First-principles data

Crystal & Space group & Functional & Result \\
\hline
bismuth(III) carbonate & #199 & r2SCAN+SOC & energy separation of the spin-split valence bands 0.00 meV; linear spin-splitting coefficient for holes 0.05 eV Å; magnitude of the conduction-band spin splitting 160 meV \\
SnGe2Se6 & #15 & r2SCAN+rVV10 & conduction-band effective mass 0.40 m_0 \\